Simulation summary

crystal	space group	functional	result
zinc germanium arsenide	R3m, No. 160	PBEsol	volume of the unit cell (hexagonal axes, Z = 3) 271.3 Å³
cristobalite silica	P41212, No. 92	r²SCAN0	unit cell volume (Z = 4) 172.8 Å³
AsBNP	P3m1, No. 156	revPBE+D3(BJ)	unit cell volume 52.69 Å³; number of atoms in the cell 4; volume per atom 13.17 Å³
PdPtHfMg	F-43m, No. 216	SevenNet-l3i5 (machine-learned potential)	unit cell volume 275.4 Å³; number of atoms in the cell 16
SnPt3S8	P-3m1	rVV10	volume of the unit cell (Z = 1) 242.5 Å³
ordered Nb2BSn0.5Ge0.5	P-6m2, No. 187	HSEsol	volume of the unit cell (8 atoms) 121.4 Å³
GaIr2Ca2Ge	P4mm, No. 99	MACE-MPA-0 (machine-learned potential)	unit-cell volume 126.7 Å³; number of formula units Z 1
ZnPtTeO6	P321	r2SCAN	conventional cell volume (27 atoms) 298.9 Å³; volume per atom 11.07 Å³
CdAsI	P21/m, No. 11	r²SCAN+D3(BJ)	cell volume (Z = 2) 202.5 Å³; volume per atom 33.75 Å³
InLu3Mg2	Cmmm, No. 65	MACE-MPA-0 (machine-learned potential)	cell volume V (Z = 2) 307.3 Å³; volume per atom 25.61 Å³
LaYS3	P21/m	r2SCAN	volume of the unit cell (40 atoms) 957.6 Å³; volume per atom 23.94 Å³
CsBr2F	P4/mmm, No. 123	PBEsol	unit cell volume (Z = 1) 129.7 Å³
TbPmS3	Pnma, No. 62	r2SCAN	volume of the unit cell 451.8 Å³; number of formula units Z 4
ZnZrN2	I-42d	r2SCAN	unit cell volume 218.7 Å³; number of formula units Z 4
Co4TaNb2TiSi4	Pmm2, No. 25	HSE06	volume of the unit cell 158.1 Å³; number of formula units Z 1
Sn3Pd3Cu4	P3m1, No. 156	PBEsol	conventional cell volume 172.4 Å³; number of formula units Z 1
cobalt antimony sulfide	P213, No. 198	r2SCAN	unit cell volume 198.5 Å³; number of atoms in the cell 12
VOI	P2/c, No. 13	rVV10	volume of the unit cell 122.3 Å³; number of formula units Z 2
PbGe7	Pmm2	GFN1-xTB (tight binding)	unit cell volume (8 atoms) 209.0 Å³
In3Pd3Pt3Sc2Zr	Imm2, No. 44	HSE06	unit cell volume 423.1 Å³; number of formula units Z 2
ScLu3S4	Pm-3m, No. 221	PBE	cell volume V 153.2 Å³; number of formula units Z 1
sodium bromate	P213, No. 198	r²SCAN0	unit cell volume 291.4 Å³; number of atoms in the cell 20
PtCrZr2	P4/mmm, No. 123	r2SCAN	unit cell volume 71.28 Å³; number of formula units Z 1; volume per atom 17.82 Å³
zinc sulfide	P63/mmc, No. 194	SevenNet-l3i5 (machine-learned potential)	conventional cell volume 67.20 Å³; number of formula units Z 2
HgVF4	I41md	PBE+U	conventional cell volume (24 atoms) 387.4 Å³; volume per atom 16.14 Å³
VHfS2Se2	C2/m, No. 12	r²SCAN+rVV10	volume of the unit cell 256.8 Å³; number of formula units Z 2
Sc3Zr2Si3	P63/mcm	r2SCAN	volume of the conventional unit cell 314.4 Å³; number of formula units Z 2; volume per atom 19.65 Å³
Al2YLaO6	R32, No. 155	r2SCAN	cell volume (hexagonal axes, Z = 3) 315.8 Å³
Ge5C3	P-43m, No. 215	revPBE	volume of the unit cell (Z = 1) 120.2 Å³
L12 lanthanum tristannide	Pm-3m, No. 221	PBE	volume of the unit cell (Z = 1) 112.0 Å³
ZnLi3	Fm-3m, No. 225	PBEsol	volume of the conventional unit cell 254.3 Å³; number of atoms in the cell 16
zinc rhodium oxide	Fd-3m, No. 227	PBEsol	unit cell volume (56 atoms) 614.3 Å³